First-principles data

According to r2SCAN+U, Li2VBr4 (Cmmm) has a largest spin moment within a sphere of 2.59 μB.
At the r2SCAN+rVV10 level, TlBeCrTe3 (P21/m) shows a largest spin moment within a sphere of 3.18 μB.
According to r2SCAN meta-GGA, Ti6AgBi (Amm2) has a largest spin moment within a sphere of 1.14 μB.
According to r2SCAN+U, Mn2Si2O7 (Cmcm) has a largest spin moment within a sphere of 3.34 μB and a best other order less best altermagnet of -11 meV per magnetic atom.
At the r2SCAN+rVV10 level, RbNaOsCl6 (C2) shows a largest spin moment within a sphere of 1.20 μB.
According to r2SCAN meta-GGA, EuTl3 (P63/mmc) has a largest spin moment within a sphere of 6.91 μB.
According to r2SCAN meta-GGA, copper aluminate spinel has a largest spin moment within a sphere of 0.69 μB.
At the r2SCAN meta-GGA level, LaV2Ge2 (I4/mmm) shows a largest spin moment within a sphere of 1.47 μB.
According to r2SCAN meta-GGA, WFePd6 (P4/mmm) has a largest spin moment within a sphere of 3.48 μB.
According to r2SCAN+U, β-nickel pyrophosphate has a largest spin moment within a sphere of 1.74 μB.
According to r2SCAN meta-GGA, CaPdO(AsO4) (P-1) has a largest spin moment within a sphere of 0.66 μB.
At the r2SCAN meta-GGA level, Sc4In3 (R-3) shows a largest spin moment within a sphere of 0.70 μB.
According to r2SCAN meta-GGA, Co2ZnAl (P4/mmm) has a largest spin moment within a sphere of 1.09 μB and a best other order less best altermagnet of -5.6 meV per magnetic atom.
At the r2SCAN+U level, BaCo2V2O8 (barium cobalt vanadate) (R-3) shows a largest spin moment within a sphere of 2.59 μB.
At the r2SCAN+U level, BaFe4Sb2O12 (I4/m) shows a largest spin moment within a sphere of 3.95 μB and a best other order less best altermagnet of -3.4 meV per magnetic atom.
According to r2SCAN+U+rVV10, TiCl3 (C2/c) has a largest spin moment within a sphere of 0.83 μB.